ScVO4 [Cmcm] by TM → cell volume V 312.8 Å³, number of atoms in the cell 24, volume per atom 13.03 Å³
TaVN2 [P-6, no. 174] by DFT (PBEsol) → cell volume V (Z = 3) 122.3 Å³, volume per atom 10.19 Å³
NaPu(HF2)2F2 [P2_1/c, no. 14] by r2SCAN+U → cell volume V 256.8 Å³, number of formula units Z 2
β-CoAl by LAK → cell volume V 23.96 Å³, number of atoms in the cell 2
Hf4ZnGa3 [Pmm2, no. 25] by r2SCAN meta-GGA → cell volume V 147.5 Å³, number of atoms in the cell 8
Ir3RhAl4 [I4/mmm, no. 139] by PET-OMAD-S (machine-learned potential) → cell volume V 212.7 Å³, number of formula units Z 2, volume per atom 13.30 Å³
Sc3Pd2Bi3 [P3m1] by r2SCAN+rVV10 → cell volume V 189.4 Å³, number of formula units Z 1, volume per atom 23.68 Å³
Ba2Fe2OSe2F2 [I4/mmm, no. 139] by r2SCAN meta-GGA → cell volume V 343.7 Å³, number of formula units Z 2, volume per atom 19.09 Å³
Pb4C3Ge [P3m1, no. 156] by DFT-LDA → cell volume V 157.8 Å³, number of atoms in the cell 8
Ba2ZrTiO6 [P4mm, no. 99] by AM05 → cell volume V 138.3 Å³, number of formula units Z 1, volume per atom 13.83 Å³
CoCu2GeAs3 [C2/m, no. 12] by r2SCAN+rVV10 → cell volume V 2191 Å³, number of formula units Z 20
Rb2TeSe4 [C2/m, no. 12] by r2SCAN meta-GGA → cell volume V (14 atoms) 465.6 Å³, volume per atom 33.26 Å³